Calculated properties

DFT (PBE) run on Rh-Bi compound RhBi3 (Pnma) finished: net moment = 0.00 μB/formula unit
r2SCAN meta-GGA run on Ruddlesden-Popper Ba2SnO4 (I4/mmm) finished: net moment = 0.00 μB/formula unit
DFT (PBEsol) run on W-Mo compound W3Mo (Fm-3m) finished: net moment = 0.00 μB/formula unit
OFR2 run on Mn-Fe-Pd-Ni compound MnFe3PdNi (Pm) (remark: another spin order may be lower) finished: net moment = 11.65 μB/formula unit
r2SCAN+rVV10 run on Ti6Si2B (P-62m) finished: net moment = 0.00 μB/formula unit
DFT (PBE) run on EuZnGeS4 (Fddd) (remark: in its own antiferromagnetic order) finished: net moment = 0.00 μB/formula unit
r2SCAN meta-GGA run on MgSiAsP (Cc) finished: net moment = 0.00 μB/formula unit
r2SCAN meta-GGA run on Ti-Tc-Sn compound Ti2TcSn (Fm-3m) finished: net moment = 0.6 μB/formula unit
DFT (PBEsol) run on zircon-type TmVO4 (remark: other calculations of this phase find no net moment) finished: net moment = 2.00 μB/formula unit
r2SCAN+rVV10 run on RbCdNpTe3 (rubidium cadmium neptunium telluride) (P21/m) finished: net moment = 4.00 μB/formula unit
r2SCAN meta-GGA run on Eu-In compound EuIn4 (C2/m) finished: net moment = 7.08 μB/formula unit
r2SCAN meta-GGA run on Fe-Co compound Fe13Co3 (P4/mmm) finished: net moment = 39.80 μB/formula unit
DFT (PBEsol) run on LuTbCr4 (F-43m) (remark: another spin order may be lower) finished: net moment = 6.83 μB/formula unit
DFT (PBEsol) run on Co-Pd-Ni compound Co3Pd2Ni3 (Pm) (remark: another spin order may be lower) finished: net moment = 8.24 μB/formula unit
r2SCAN meta-GGA run on Au3Ti8N6 (gold titanium nitride) (R3m) finished: net moment = 0.00 μB/formula unit
SCAN run on VBAsO (P4/nmm) (remark: other calculations of this phase find no net moment) finished: net moment = 2.67 μB/formula unit
SCAN run on Nb-Mn-Fe compound Nb8Mn3Fe5 (Pm-3m) (remark: another spin order may be lower) finished: net moment = 6.01 μB/formula unit
r2SCAN+rVV10 run on MnOF3 (P42/mnm) (remark: the magnetic order is undecided) finished: net moment = 2.0 μB/formula unit
HSE06 hybrid DFT run on Rh-Ni-Pt compound Rh6NiPt (Cmmm) (remark: doubtful; another spin order may be lower) finished: net moment = 3.60 μB/formula unit
DFT (PBEsol) run on Zr4FePd (P4/mmm) finished: net moment = 0.39 μB/formula unit
r2SCAN+U run on delafossite CuCoO2 finished: net moment = 0.00 μB/formula unit
DFT (PBEsol) run on Sr2MgReO6 (strontium magnesium rhenium oxide) (Fm-3m) (remark: another spin order may be lower) finished: net moment = 0.69 μB/formula unit
r2SCAN meta-GGA run on Sc2GaN3 (Imm2) finished: net moment = 0.00 μB/formula unit
r2SCAN meta-GGA run on K4Pa3NpN8 (potassium protactinium neptunium nitride) (R-3m) finished: net moment = 2.00 μB/formula unit